{"formula": "triclinic Sr2Co3O8", "sg": "#2", "xc": "r2SCAN+U shifted to the HSE06 gap", "index of refraction at 589 nm for light polarized 20° from the c-axis": 2.41, "refractive index at 589 nm in a direction 12° from the a axis": 2.72, "refractive index at 589 nm for light polarized at 21° to b": 2.83}
{"formula": "KPbNpCl6", "sg": "P-31c", "xc": "r2SCAN+rVV10 shifted to the HSE06 gap", "refractive index at 589 nm (E ⊥ c)": 1.77, "refractive index n in the crystallographic c direction at λ = 589 nm": 1.71}